Calculated properties

- CoPuBC in P4/nmm: r²SCAN 6d-projected local density of states at the Fermi level per eV per plutonium atom 0.23, 5f-projected local density of states at the Fermi level per eV per plutonium atom 1.59, 3d-projected local density of states at the Fermi level per eV per cobalt atom 0.53, 2p-projected local density of states at the Fermi level per eV per boron atom 0.17, 2p-projected local density of states at the Fermi level per eV per carbon atom 0.16
- CaAsO₂Cl in P2₁/m: r²SCAN V/N 18 Å^3/atom
- AuPd₃ in I4/mmm: r²SCAN formation energy -0.1 eV/atom
- Al₄NiRu₃ in Cmmm, ε_[001] = -0.8%, uniaxial: MACE-MPA-0 (machine-learned potential) V/N 13 Å^3/atom
- UNaBr₄ in C2/m: HSE calculated single-layer band gap 2.23 eV
- Sr₆YAlB₆O₁₈ in R-3, temperature: 300 K: r²SCAN frequency at 50% cumulative lattice thermal conductivity for 100 nm grains 59 cm⁻¹, frequency at 90% cumulative lattice thermal conductivity for 100 nm grains 164 cm⁻¹
- ZnPt₆Ti in P4/mmm: r²SCAN N(EF) including spin-orbit coupling 0.71 per eV per atom, E_coh (SOC) 5.30 eV/atom
- Ta6Ru5Rh in C2/m: r²SCAN EFG tensor eigenvalue Vzz for Rh 8.07 ×10²¹ V/m², quadrupole asymmetry parameter for rhodium 0.19